DFT results

Q: What does DFT-r2SCAN give for orthorhombic Mo$_{3}$Cr (space group #65)?
A: The absorption of a small sphere in water (400 to 700 nm) is 8.7 μm²/μm³ and the absorption of a small sphere in water (700 to 1350 nm) is 2.9 μm²/μm³.

Task: estimate the DFT-r2SCAN result for tetragonal Ba$_{2}$MgAg$_{3}$In$_{4}$ (space group #115).
Answer: absorption of a small sphere in water (400 to 700 nm) 29 μm²/μm³ and absorption of a small sphere in water (700 to 1350 nm) 5.1 μm²/μm³

Task: estimate the DFT-r2SCAN result for tetragonal MgMn$_{2}$Pd$_{5}$ (space group #139).
Answer: absorption of a small sphere in water (400 to 700 nm) 14 μm²/μm³ and absorption of a small sphere in water (700 to 1350 nm) 4.0 μm²/μm³

Task: estimate the DFT-r2SCAN result for orthorhombic Pd$_{3}$Au$_{2}$Sn (space group #65).
Answer: absorption of a small sphere in water (400 to 700 nm) 22 μm²/μm³ and absorption of a small sphere in water (700 to 1350 nm) 5.3 μm²/μm³

Task: estimate the DFT-r2SCAN result for Ca2Ir3Ge4 (space group Cmce).
Answer: absorption of a small sphere in water (400 to 700 nm) 18 μm²/μm³ and absorption of a small sphere in water (700 to 1350 nm) 6.3 μm²/μm³

Task: estimate the DFT-r2SCAN result for tetragonal CaAu$_{2}$ZnAl (space group #119).
Answer: absorption of a small sphere in water (400 to 700 nm) 26 μm²/μm³ and absorption of a small sphere in water (700 to 1350 nm) 3.4 μm²/μm³

Task: estimate the DFT-r2SCAN result for tetragonal Zn$_{5}$Ga$_{8}$Al (space group #82).
Answer: absorption of a small sphere in water (400 to 700 nm) 4.9 μm²/μm³ and absorption of a small sphere in water (700 to 1350 nm) 1.5 μm²/μm³

Q: What does DFT-r2SCAN give for Rh3Si (space group Pnma)?
A: The absorption of a small sphere in water (400 to 700 nm) is 11 μm²/μm³ and the absorption of a small sphere in water (700 to 1350 nm) is 3.5 μm²/μm³.

Q: What does DFT-r2SCAN give for monoclinic Y$_{2}$NiPt (space group #11)?
A: The absorption of a small sphere in water (400 to 700 nm) is 18 μm²/μm³ and the absorption of a small sphere in water (700 to 1350 nm) is 5.5 μm²/μm³.

Q: What does DFT-r2SCAN give for orthorhombic YPd$_{2}$Cu$_{2}$Ag (space group #44)?
A: The absorption of a small sphere in water (400 to 700 nm) is 19 μm²/μm³ and the absorption of a small sphere in water (700 to 1350 nm) is 4.0 μm²/μm³.

Q: What does DFT-r2SCAN give for cubic Ba$_{2}$MgZn (space group #225)?
A: The absorption of a small sphere in water (400 to 700 nm) is 32 μm²/μm³ and the absorption of a small sphere in water (700 to 1350 nm) is 9.8 μm²/μm³.

Q: What does DFT-r2SCAN give for monoclinic Ca$_{2}$Ir$_{2}$Zn$_{3}$Sn (space group #8)?
A: The absorption of a small sphere in water (400 to 700 nm) is 20 μm²/μm³ and the absorption of a small sphere in water (700 to 1350 nm) is 5.6 μm²/μm³.